{"formula": "TlYTe4", "sg": "P4/nbm, tetragonal", "case": "face: (0 0 1)", "xc": "r2SCAN+rVV10", "share of the equilibrium shape on {001} [%]": 37}